RbLiCdTe2 [#119] / r²SCAN+rVV10 / LTC in the direction of easiest heat flow at 300 K from the phonon Boltzmann equation at the r2SCAN level 1.30 W m-1 K-1
Nb8Au [#139] / DFT-r2SCAN / density of states at the Fermi energy 0.81 per eV per atom
Y3Ni4Si4 [#71] / DFT-r2SCAN / interband ε_2 at 0.5 eV 28 / interband ε_2 at 0.75 eV 23 / interband ε_2 at 1 eV 24 / interband ε_2 at 1.25 eV 21 / interband ε_2 at 1.5 eV 17 / interband ε_2 at 2 eV 17
TiCrRuAl [#216] / DFT-r2SCAN / magnetic moment per atom 0.8 Bohr magnetons per atom
ScMn3Rh4 [#229] / DFT-r2SCAN / mean Bader atomic volume of scandium 9.2 Å^3 / mean Bader atomic volume of manganese 10.9 Å^3 / mean Bader atomic volume of rhodium 18.5 Å^3
interface between Ag(111) and MgWO4(010) / r²SCAN+rVV10 with HSE06 band edges / electron injection barrier 1.05 eV
La2SiO4I2 [#2] / r²SCAN+rVV10 / energy above the ground-state hull 7 meV atom⁻¹ / energy of cohesion 6.14 eV atom⁻¹ / ρ 5.17 g/cm^3 / formation enthalpy with spin-orbit coupling -3.075 eV atom⁻¹
ReRh2 [#63], biaxial ε_∥ = +2%, (010) plane / BEEF-vdW / theoretical electronic band gap 0.0 eV
lithium molybdate [#148] / PBE0 (remark: of the electrons alone, at long wavelengths) / n 1.63 / Δn 0.00664
BaPdCl6 [#148] / DFT-r2SCAN / ρ 3.77 g/cm^3 / energy above the convex hull of competing phases 36 meV atom⁻¹ / energy of cohesion 3.18 eV atom⁻¹
trigonal Si3N4(10-10)/PbSe(111) junction / r²SCAN+rVV10 with HSE06 band edges / band offset VBM(Si3N4) − VBM(PbSe) -1.66 eV
MgZnO2 [#156], p-type transport / r²SCAN+SOC / max. power factor/τ (T = 300 K) 18 ×10¹⁰ W/(m K² s) / max. power factor/τ (T = 600 K) 46 ×10¹⁰ W/(m K² s) / max. power factor/τ (T = 900 K) 67 ×10¹⁰ W/(m K² s)